DFT results

Calculations on ScHf2N3 (Immm) with r²SCAN yield a cell volume V of 137.8 Å³ and a number of formula units Z of 2.
With r2SCAN+rVV10, we obtain for Au₄S (P1̄) a cell volume V of 1534 Å³ and a number of atoms in the cell of 80.
Calculations on Ba₄In₂O (I4₁/amd) with SevenNet-0 (machine-learned potential) (remark: doubtful: it relaxed to a cell whose proportions differ from the given one's by over 8%) yield a cell volume V of 988.1 Å³ and a number of atoms in the cell of 28.
Calculations on Ca₂PdNiZn (Imm2) with r2SCAN+rVV10 yield a cell volume V of 198.0 Å³, a number of atoms in the cell of 10 and a volume per atom of 19.80 Å³.
With r²SCAN, we obtain for LiLa₂Mg (Fm3̄m) a cell volume V of 500.6 Å³ and a number of atoms in the cell of 16.
With r2SCAN+rVV10, we obtain for HfGeAs₂ (R3̄m) a cell volume V (hexagonal axes) of 244.9 Å³, a number of formula units Z of 3 and a volume per atom of 20.41 Å³.
Calculations on HfSe₃ (P2₁/m) with optB86b-vdW yield a cell volume V (Z = 2) of 187.3 Å³.
Calculations on ZnO with r²SCAN yield a cell volume V (Z = 2) of 47.56 Å³.
Calculations on MgHfPtZn (F4̄3m) with PET-OMat-S (machine-learned potential) yield a cell volume V of 275.1 Å³, a number of atoms in the cell of 16 and a volume per atom of 17.19 Å³.
With LDA, we obtain for Ta₂Mo₂O₁₁ (R3̄m) a cell volume V (hexagonal axes) of 660.0 Å³, a number of atoms in the cell of 45 and a volume per atom of 14.67 Å³.
Calculations on zircon-type CeVO₄ with BEEF-vdW yield a cell volume V of 366.0 Å³ and a number of formula units Z of 4.
With PET-OMAD-S (machine-learned potential), we obtain for B₃Nb₃N₈ (P6̄) a cell volume V (Z = 1) of 153.4 Å³.
Calculations on Si5C3Ge2 (R3m) with PBEsol yield a cell volume V (hexagonal axes, Z = 3) of 459.4 Å³.
With B3LYP, we obtain for half-Heusler HfPdSn a cell volume V (12 atoms) of 261.6 Å³.
With TPSS, we obtain for AuSn2 (I4/mmm) a cell volume V (Z = 2) of 140.6 Å³.
Calculations on SnPd (Pnma) with rVV10 yield a cell volume V of 164.4 Å³, a number of formula units Z of 4 and a volume per atom of 20.55 Å³.
Calculations on BaSrTa₂N₂O₄ (I4mm) with r2SCAN+D3(BJ)-ATM yield a cell volume V of 275.1 Å³ and a number of atoms in the cell of 20.
Calculations on Se2Br2·H2O (P-1) with r2SCAN+D4 yield a cell volume V (Z = 2) of 301.6 Å³.
With MACE-MPA-0 (machine-learned potential), we obtain for ScCrO4 (I41/amd) a cell volume V (24 atoms) of 290.2 Å³.
Calculations on Cs₄Dy₃BiSe₂S₆ (R3̄m) with r²SCAN yield a cell volume V (hexagonal axes, Z = 3) of 1458 Å³.
With HSE06, we obtain for B2 RuAl a cell volume V (2 atoms) of 26.26 Å³.
Calculations on GaAlNSb (Pmn2₁) with r²SCAN (remark: doubtful: it relaxed to a cell whose proportions differ from the given one's by over 8%) yield a cell volume V of 155.0 Å³ and a number of formula units Z of 2.
Calculations on chalcopyrite-type NaPN₂ with LDA yield a cell volume V (16 atoms) of 168.8 Å³ and a volume per atom of 10.55 Å³.
With r²SCAN, we obtain for Ba₃Sc₂F₁₂ (P4/mbm) a cell volume V of 502.2 Å³ and a number of formula units Z of 2.
Calculations on AlGa₄P₄Sb (Cm) with PET-MAD-S 1.6 (machine-learned potential) yield a cell volume V of 435.5 Å³ and a number of formula units Z of 2.
With MACE-MPA-0 (machine-learned potential), we obtain for CoPd₂Pt (Cm) a cell volume V of 116.5 Å³, a number of formula units Z of 2 and a volume per atom of 14.57 Å³.
With r2SCAN+rVV10, we obtain for NaLiWS₄ (Cmcm) a cell volume V of 670.9 Å³, a number of formula units Z of 4 and a volume per atom of 23.96 Å³.
With PBE, we obtain for IrSnBi₃Br₂ (Cm) a cell volume V (Z = 4) of 994.8 Å³.
With r²SCAN, we obtain for V₃Mo₃Si₂ (Pmm2) a cell volume V of 109.4 Å³, a number of atoms in the cell of 8 and a volume per atom of 13.68 Å³.
Calculations on InAl4PSb4 (R3m) with HISS yield a cell volume V (hexagonal axes) of 844.6 Å³ and a number of formula units Z of 3.
With r²SCAN, we obtain for V₆SiAs (Pm3̄) a cell volume V (8 atoms) of 103.4 Å³ and a volume per atom of 12.92 Å³.
With HSE06, we obtain for HgBeSe₂ (I4̄2d) a cell volume V (16 atoms) of 356.3 Å³ and a volume per atom of 22.27 Å³.